Simulation summary

We ran r²SCAN on tetragonal La₂Au₄InGa₃ (space group P4̄m2) and found that its elastic constant (C11) is 137 GPa, its elastic constant (C12) is 59.8 GPa, its elastic constant (C13) is 88.7 GPa, its elastic constant (C33) is 124 GPa, its elastic constant (C44) is 39.2 GPa and its elastic constant (C66) is 25.4 GPa.
When ScHf2CuAu2Zn3 (space group Amm2) is calculated with r²SCAN, the elastic constant (C11) is 128 GPa, the elastic constant (C12) is 124 GPa, the elastic constant (C13) is 124 GPa, the elastic constant (C22) is 186 GPa, the elastic constant (C23) is 89.6 GPa and the elastic constant (C33) is 193 GPa.
When francisite-type YCu₃O₂(SeO₃)₂Cl is calculated with r²SCAN, the elastic constant (C44) is 30.5 GPa, the elastic constant (C55) is 40.8 GPa and the elastic constant (C66) is 31.1 GPa.
We ran r²SCAN on pyrochlore Sn₂Ta₂O₇ and found that its elastic constant (C11) is 268 GPa, its elastic constant (C12) is 115 GPa and its elastic constant (C44) is 105 GPa.
When orthorhombic TaNb₂WSe₈ (space group Imm2) is calculated with r²SCAN+rVV10, the elastic constant (C11) is 168 GPa, the elastic constant (C12) is 13.4 GPa, the elastic constant (C13) is 46.5 GPa, the elastic constant (C22) is 41.8 GPa, the elastic constant (C23) is 15.3 GPa and the elastic constant (C33) is 164 GPa.
When orthorhombic Ca₂CuN (space group Cmcm) is calculated with r²SCAN, the elastic constant (C11) is 109 GPa, the elastic constant (C12) is 28.4 GPa, the elastic constant (C13) is 31.3 GPa, the elastic constant (C22) is 78.9 GPa, the elastic constant (C23) is 36.1 GPa and the elastic constant (C33) is 128 GPa.
We ran r²SCAN+U+rVV10 on monoclinic CrF₄ (space group P2₁/c) and found that its elastic constant (C46) is -24.8 GPa.
When orthorhombic TaNbAu₂ (space group Cmm2) is calculated with r²SCAN, the elastic constant (C44) is 21.4 GPa, the elastic constant (C55) is 65.0 GPa and the elastic constant (C66) is 45.6 GPa.
When orthorhombic Mg₅CrRh₆ (space group Immm) is calculated with r²SCAN, the elastic constant (C44) is 85.2 GPa, the elastic constant (C55) is 57.0 GPa and the elastic constant (C66) is 85.9 GPa.
We ran r²SCAN on tetragonal Hf₃Fe₂In (space group P4/mmm) and found that its elastic constant (C11) is 201 GPa, its elastic constant (C12) is 63.5 GPa, its elastic constant (C13) is 95.2 GPa, its elastic constant (C33) is 170 GPa, its elastic constant (C44) is 57.3 GPa and its elastic constant (C66) is 61.6 GPa.
When orthorhombic Sc₂Co₃Ga₄ (space group Fmmm) is calculated with r²SCAN, the elastic constant (C11) is 194 GPa, the elastic constant (C12) is 95.1 GPa, the elastic constant (C13) is 38.3 GPa, the elastic constant (C22) is 198 GPa, the elastic constant (C23) is 63.3 GPa and the elastic constant (C33) is 257 GPa.
When monoclinic MgNiF₅ (space group P2₁/c) is calculated with r²SCAN+U, the elastic constant (C46) is 14.0 GPa.